{"formula": "rhombohedral Pb7S2SeTe4", "sg": "R3m, #160", "xc": "r2SCANh", "unit cell volume (hexagonal axes) [Å³]": 1320, "number of atoms in the cell": 42}
{"formula": "tetragonal SiGe3O8", "sg": "P-4, #81", "xc": "MACE-MPA-0 (machine-learned potential)", "unit cell volume [Å³]": 200.3, "number of formula units Z": 1, "volume per atom [Å³]": 16.69}
{"formula": "Hf3TaCN3", "sg": "Immm", "xc": "r2SCAN", "unit cell volume [Å³]": 184.2, "number of formula units Z": 2, "volume per atom [Å³]": 11.52}
{"formula": "trigonal Ta2ZnO6", "sg": "P321, #150", "xc": "r2SCANh", "unit cell volume (Z = 3) [Å³]": 309.1}